Computed values

CaAg6Ge2 (P4/mmm) / DFT-r2SCAN / bulk elastic modulus 82 GPa
tetragonal TaZnAg (No. 129), on the lattice of TaAuAg / DFT-HSE06 / computed band gap 0.0 eV
rhombohedral NaDyIn$_{2}$Cl$_{6}$ (No. 146) / r2SCAN+rVV10 shifted to the HSE06 gap (remark: 4f levels left out) / direct optical absorption onset E$_{onset}$ at 1 μm⁻¹ 4.49 eV / computed energy difference ΔE (absorption onset minus band gap) 0.05 eV / direct optical absorption onset E$_{onset}$ at 10 μm⁻¹ 4.61 eV / 589 nm absorption coefficient due to k-conserving transitions 0.00 per μm / ideal PCE at 0.5 μm absorber thickness (direct transitions only) 0.0 %
hexagonal NbNi$_{6}$Al (No. 187) / DFT-r2SCAN / ε$_{2}$^inter(0.5 eV) 55 / ε$_{2}$^inter(0.75 eV) 66 / ε$_{2}$^inter(1 eV) 57 / ε$_{2}$^inter(1.25 eV) 48 / ε$_{2}$^inter(1.5 eV) 37 / ε$_{2}$^inter(2 eV) 37
monoclinic Li$_{4}$FeSbO$_{6}$ (No. 5), at 300 K / r2SCAN+U / median free path ℓ of the phonons that carry heat 19 nm / median v$_{g}$ (heat carriers) 4.3 km/s / median lifetime of the phonons responsible for heat conduction 4.2 ps
ScTiCu4SiAl (P4/mmm) / DFT-PBEsol / C$_{33}$ 166.3 GPa / C$_{44}$ 84.05 GPa / VRH Poisson's ratio 0.337 / polycrystalline longitudinal elastic wave velocity v$_{l}$ 5.803 km/s / polycrystalline shear wave velocity 2.881 km/s / θ$_{D}$ from the mean sound velocity 405.2 K
orthorhombic C$_{6}$H$_{4}$N$_{2}$O$_{7}$U (No. 19) / r2SCAN+rVV10 / NN O–H separation 0.99 Å / NN C–H separation 1.08 Å / NN C–O separation 1.24 Å / NN C–N separation 1.32 Å / NN U–O separation 1.77 Å
tetragonal Hg$_{3}$Zn$_{2}$S$_{5}$ (No. 119), +1% uniaxial strain along [001], other dimensions held / PET-OMat-S (machine-learned potential) / energy difference ΔE with respect to the unstrained lattice 0.558 meV per atom / uniaxial stress σ (positive in tension) 0.743 GPa
rhombohedral Sc$_{2}$CF$_{2}$ (No. 166), +2.25% biaxial strain in the (0001) plane / vdW-DF2 / lowest zone-centre optic mode frequency (negative when imaginary) 154.2 1/cm
monoclinic Nb$_{2}$Mo$_{3}$Se$_{10}$ (No. 8), -1.2% biaxial strain in the (001) plane / optB88-vdW / density of states within about 0.4 eV of the Fermi energy 0.318 states/eV per atom
orthorhombic NaSe$_{3}$ (No. 44) / MS0 / density of states within about 0.2 eV of the Fermi energy 0.316 states/eV per atom / Fermi velocity averaged over the Fermi surface 4.571 10⁵ m/s
orthorhombic AgNCO (No. 63) / r2SCAN+rVV10 / average volume per atom 14 Å³/atom
rhombohedral K$_{6}$NpO$_{6}$ (No. 148) / r2SCAN+U / E$_{VBM}$ − E$_{VBM}$(opposite spin) 0.20 eV / E$_{CBM}$(opposite spin) − E$_{CBM}$ 0.05 eV
hexagonal Mg$_{3}$(BO$_{3}$)F$_{3}$ (No. 176), Cl incorporated on the O sublattice, in the growth that favours it most / r2SCAN with HSE06 band edges / formation energy at the VBM for charge state +1 -1.27 eV / formation energy at the VBM for charge state 0 4.38 eV / formation energy at the VBM for charge state -1 9.63 eV
monoclinic La$_{6}$RuTe$_{5}$ (No. 12), (010) surface, 13.4 Å film / SCAN+rVV10 / workfunction 3.1 eV
tetragonal BaRuInGa$_{2}$ (No. 123) / DFT-r2SCAN / Ba-site V$_{zz}$ -0.12 ×10²¹ V/m² / barium electric field gradient (EFG) asymmetry parameter 0.00 / magnitude of the Ba quadrupole coupling constant 0.704 MHz / highest nuclear quadrupole resonance frequency of barium 0.352 MHz / Ru-site V$_{zz}$ 0.41 ×10²¹ V/m² / ruthenium electric field gradient (EFG) asymmetry parameter 0.00
MnNiTe (R3m), on the lattice of MnPdTe / DFT-HSE06 / total magnetic moment per atom 0.0 Bohr magnetons per atom
monoclinic Fe$_{6}$Ge$_{5}$ (No. 12) / DFT-r2SCAN / d ln M/d ln V 1.10 / bulk modulus 128 GPa
orthorhombic Ti$_{5}$SnGa$_{2}$O$_{2}$ (No. 38) / HSE12s / density of states within about 0.2 eV of the Fermi energy 0.333 states/eV per atom
rhombohedral IrSe$_{2}$F (No. 160) / r2SCAN+rVV10 shifted to the HSE06 gap / computed energy difference ΔE (absorption onset minus band gap) 0.21 eV / direct optical absorption onset E$_{onset}$ at 10 μm⁻¹ 2.59 eV / 589 nm absorption coefficient due to k-conserving transitions 0.00 per μm / ideal PCE at 0.5 μm absorber thickness (direct transitions only) 11.9 %
rhombohedral TaNbCuAl$_{3}$ (No. 160), +2% uniaxial strain along [1-100], other dimensions held / DFT-r2SCAN / lowest zone-centre optic mode frequency (negative when imaginary) 118.9 1/cm
trigonal Mg$_{3}$Hg$_{3}$Se$_{4}$Te$_{2}$ (No. 156) / PET-OMat-S (machine-learned potential) (remark: without LO-TO splitting) / highest-frequency Γ mode without LO–TO splitting 269 1/cm
monoclinic Ca$_{3}$Au$_{8}$Al$_{3}$ (No. 12) / DFT-r2SCAN / density of states at the Fermi level 0.37 per eV per atom
cubic quadruple perovskite SrMn$_{7}$O$_{12}$ / r2SCAN+U / NN Mn–O separation 1.93 Å / NN Sr–O separation 2.67 Å